## O3-NaScO2 (space group R-3m, rhombohedral)
HSE06 results
volume of the conventional unit cell (hexagonal axes): 140.2 Å³
number of atoms in the cell: 12
volume per atom: 11.68 Å³

## RbMgTlF4 (space group I4mm, tetragonal)
rev-vdW-DF2 results
volume of the conventional unit cell (Z = 2): 235.5 Å³
volume per atom: 16.82 Å³

## Sr2ZnTeO6 (space group C2/m, monoclinic)
r2SCAN+D4 results
unit cell volume: 249.5 Å³
number of formula units Z: 2

## Ge2Sc2STe4 (space group Cm, monoclinic)
LDA results
cell volume (Z = 2): 472.6 Å³

## V7Be (space group Pm-3, cubic)
PBE results
volume of the conventional unit cell: 103.8 Å³
number of atoms in the cell: 8

## Heusler NbRu2Ga (space group Fm-3m, cubic)
SCAN results
volume of the unit cell: 231.6 Å³
number of atoms in the cell: 16

## LaC6O (space group P-3m1, trigonal)
r2SCAN results
unit cell volume (Z = 2): 177.1 Å³

## Pt3Ga2Sb (space group Cmcm, orthorhombic)
r2SCAN results
volume of the unit cell: 434.6 Å³
number of atoms in the cell: 24
volume per atom: 18.11 Å³

## TiSn15O32 (space group Fmmm, orthorhombic)
r2SCANh results
volume of the unit cell (192 atoms): 2275 Å³

## ZrSi5C4Ge2 (space group R3, rhombohedral)
PBEsol results
unit cell volume (hexagonal axes, 36 atoms): 503.3 Å³

## Cr4TcMn5H10 (space group P4/mmm)
r2SCAN results
conventional cell volume: 145.0 Å³
number of atoms in the cell: 20

## WPtSe4 (space group P-3m1)
rev-vdW-DF2 results
volume of the conventional unit cell (6 atoms): 128.5 Å³

## DyICl2 (space group C2/m)
optB86b-vdW results
conventional cell volume (16 atoms): 543.7 Å³

## brookite titanium dioxide (space group Pbca, orthorhombic)
HSE06+D3 results
unit cell volume: 249.8 Å³
number of formula units Z: 8

## Ba2Ca (space group I4/mmm, tetragonal)
r2SCAN results
cell volume V (6 atoms): 354.4 Å³

## SrAg2GeS4 (space group I-42m, tetragonal)
r2SCAN results
unit-cell volume (16 atoms): 360.5 Å³